First-principles data

With MACE-MPA-0 (machine-learned potential), we obtain for Cu2 Se5 Sr2 Zr1 (space group No. 12) a unit cell volume (20 atoms) of 477.5 Å³.
With r2SCAN+rVV10, we obtain for Ga1 In15 Sb16 (space group No. 8) a unit cell volume of 2199 Å³ and a number of formula units Z of 2.
With r2SCAN, we obtain for Si1 Sn7 (space group No. 156) a unit cell volume of 266.1 Å³ and a number of formula units Z of 1.
With r2SCAN, we obtain for Ti2Ni2Ga (space group P4/mbm) a unit cell volume of 136.5 Å³ and a number of formula units Z of 2.